Calculations on Sc6MnZn5 [Immm] with r2SCAN yield a manganese electric field gradient (V_zz) of -0.74 ×10²¹ V/m², a Mn quadrupolar asymmetry parameter η_Q of 0.85, a magnitude of the Mn quadrupole coupling constant of 5.89 MHz and a highest pure quadrupole resonance frequency of manganese of 1.60 MHz.
With r²SCAN+U+rVV10, we obtain for Rb3Cr2Cl7 [I4/mmm] a Cr–Cl nearest-neighbor distance of 2.47 Å and a Rb–Cl nearest-neighbor distance of 3.24 Å.
Calculations on Pb₂CuInO₃S [#129] with SG4 yield a theoretical VBM–CBM gap of 0.37 eV.
With r²SCAN+rVV10, we obtain for CsAgBr₆ [#2] a heat of formation of -0.63 eV atom⁻¹.
Calculations on Fd-3m Si(111) on Fm-3m RbCl(100) with r²SCAN+rVV10 with HSE06 band edges yield a ΔE_v (Si relative to RbCl) of 3.55 eV and a ΔE_c (Si relative to RbCl) of -1.63 eV.
Calculations on KAgYBr₆ [#5] with r²SCAN+rVV10 yield a net magnetic moment μ of 0.00 Bohr magnetons per atom.
With r²SCAN+rVV10 with HSE06 band edges, we obtain for Si on P's site in CdSbP [C2] (in the growth that favours it most) a defect formation energy with E_F halfway between the VBM and CBM of 1.34 eV.
Calculations on zinc-blende indium nitride (at p = 5 GPa) with r²SCANh yield a theoretical lowest direct band-gap energy E_dir of 0.590 eV. Measurements on InN (zincblende, F-43m) at ambient pressure find a band gap of 0.61 eV (direct).
With r2SCAN, we obtain for Y₃Pd₂Ge₃ [#63] an unscreened plasma frequency of 2.65 eV, a √⟨v_F²⟩ of 4.45 ×10⁵ m/s, a ρλ of 33.6 ×10⁻¹⁶ Ω m², a plasma frequency along the direction where it is lowest of 1.67 eV, a Drude plasma energy (maximum over directions) of 3.26 eV and a product of resistivity and electron mean free path along the most favourable axis of 24.9 ×10⁻¹⁶ Ω m².
Calculations on Y5SnS5 [C2/m] with r²SCAN+rVV10 yield a DOS at E_F with SOC of 0.19 per eV per atom.
Calculations on Ca₅AlTi₃NbSi₅O₂₅ [#2] with r2SCAN yield a ⟨V_Bader⟩(Ca) of 11.9 Å3, a ⟨V_Bader⟩(Al) of 3.2 Å3, a ⟨V_Bader⟩(Ti) of 6.7 Å3, a ⟨V_Bader⟩(Nb) of 8.7 Å3, a ⟨V_Bader⟩(Si) of 2.8 Å3 and a ⟨V_Bader⟩(O) of 14.2 Å3.
Calculations on SrGe2Se3 [P-3m1] with PET-OMat-S (machine-learned potential) yield a C44 of 45.58 GPa, a polycrystalline Poisson's ratio ν (Hill average) of 0.242, a longitudinal sound speed in the polycrystalline material of 4.265 km/s, an aggregate shear-wave velocity V_S of 2.490 km/s and a θ_D from elastic constants of 278.6 K.